Simulation summary

According to r2SCAN, CsReO$_{4}$ (I4$_{1}$/a) has a cell volume V (24 atoms) of 514.3 Å³ and a volume per atom of 21.43 Å³.
According to HSE06, ScSeO (P-1) has a cell volume (6 atoms) of 113.3 Å³ and a volume per atom of 18.89 Å³.
At the r2SCAN level, CaSb$_{2}$ (P2$_{1}$/m) (remark: doubtful: this method may have relaxed the cell to another structure than the given one) shows a cell volume of 176.2 Å³ and a number of formula units Z of 2.
At the r2SCAN level, Lu$_{5}$Ir$_{4}$Ge$_{10}$ (P4/mbm) shows a conventional cell volume (38 atoms) of 702.6 Å³.
According to LDA, CHN$_{5}$O$_{3}$ (Cc) has a volume of the conventional unit cell (Z = 4) of 408.2 Å³.
At the MACE-MPA-0 (machine-learned potential) level, CsMnVF6 (P312) shows a cell volume V (9 atoms) of 190.3 Å³.
At the PBEsol level, ScTiCu$_{2}$ (P4/mmm) shows a unit cell volume of 61.17 Å³ and a number of atoms in the cell of 4.
At the PBE level, Rb$_{3}$TlSn$_{4}$ (Ama2) shows a unit cell volume of 1443 Å³ and a number of formula units Z of 4.
At the HSE06 level, BiOI (P4/nmm) shows a volume of the conventional unit cell of 160.0 Å³ and a number of formula units Z of 2.
At the r2SCAN level, MnFePtNi5 (Amm2) shows a unit cell volume (Z = 2) of 187.9 Å³ and a volume per atom of 11.74 Å³.
At the r2SCAN level, ThPd$_{2}$Si$_{2}$ (I4/mmm) shows a volume of the unit cell of 178.5 Å³, a number of formula units Z of 2 and a volume per atom of 17.85 Å³.
At the r²SCAN+U level, NiMn$_{3}$Cm$_{4}$O$_{12}$ (P-1) shows a conventional cell volume (20 atoms) of 232.4 Å³.
At the r2SCAN level, SrZnB$_{2}$O$_{5}$ (P-1) shows a cell volume (Z = 2) of 210.1 Å³.
According to r²SCAN+rVV10, In$_{4}$WO$_{5}$ (I4/m) has a cell volume V of 308.6 Å³, a number of atoms in the cell of 20 and a volume per atom of 15.43 Å³.
At the r2SCAN level, BaSnN$_{2}$ (I-42d) shows a volume of the unit cell (Z = 4) of 296.6 Å³ and a volume per atom of 18.54 Å³.
According to WC, NaTlGa2Te4 (I422) has a cell volume V of 455.0 Å³ and a number of formula units Z of 2.
According to PBEsol, V$_{2}$GaB (P6$_{3}$/mmc) has a volume of the conventional unit cell of 97.21 Å³, a number of atoms in the cell of 8 and a volume per atom of 12.15 Å³.
According to r²SCAN-L, Sr$_{2}$Ni$_{2}$GaGe (P4mm) has a unit-cell volume of 134.7 Å³ and a number of atoms in the cell of 6.
At the r2SCAN level, Ba$_{3}$Sr$_{15}$Ni$_{2}$ (R3m) shows a unit cell volume (hexagonal axes) of 3143 Å³, a number of formula units Z of 3 and a volume per atom of 52.38 Å³.
At the SevenNet-l3i5 (machine-learned potential) level, Li$_{2}$TiO$_{3}$ (Immm) shows a unit cell volume of 106.3 Å³, a number of atoms in the cell of 12 and a volume per atom of 8.858 Å³.
At the r2SCAN level, Os$_{5}$GaAl$_{7}$ (I4mm) shows a cell volume of 357.0 Å³ and a number of atoms in the cell of 26.
At the LDA level, ordered Sr$_{0.75}$Ca$_{0.25}$Br$_{2}$ (I4/mmm) shows a cell volume V of 729.8 Å³, a number of atoms in the cell of 24 and a volume per atom of 30.41 Å³.
According to optB86b-vdW, SrCaSb$_{2}$O$_{4}$Cl$_{2}$ (Amm2) has a unit-cell volume of 358.5 Å³ and a number of atoms in the cell of 20.
At the mBEEF level, YInS$_{3}$ (Pnma) shows a cell volume of 447.5 Å³ and a number of atoms in the cell of 20.
According to SevenNet-0 (machine-learned potential), WTa$_{2}$ (P-3m1) has a cell volume V (Z = 1) of 52.63 Å³ and a volume per atom of 17.54 Å³.
At the PBE level, ordered Zr$_{0.5}$Ti$_{0.5}$O$_{2}$ (I4$_{1}$/amd) shows a volume of the unit cell of 301.0 Å³ and a number of atoms in the cell of 24.
At the HSE06+D3 level, BaSnS$_{3}$ (Pnma) shows a cell volume (20 atoms) of 468.0 Å³ and a volume per atom of 23.40 Å³.
At the r2SCAN level, Ti$_{2}$CN (P4/nmm) shows a cell volume of 78.40 Å³, a number of formula units Z of 2 and a volume per atom of 9.800 Å³.
At the r2SCAN level, CaPbTi$_{2}$O$_{6}$ (Amm2) shows a unit cell volume of 254.8 Å³, a number of atoms in the cell of 20 and a volume per atom of 12.74 Å³.
According to r2SCAN, MgAg$_{2}$Ga$_{6}$ (P2$_{1}$/c) has a volume of the unit cell (Z = 2) of 334.3 Å³.
At the HSE06 level, CsSnI$_{3}$ (Cmcm) shows a unit cell volume (20 atoms) of 926.8 Å³ and a volume per atom of 46.34 Å³.
At the PBEsol level, monteponite (CdO) shows a unit cell volume of 104.3 Å³, a number of formula units Z of 4 and a volume per atom of 13.04 Å³.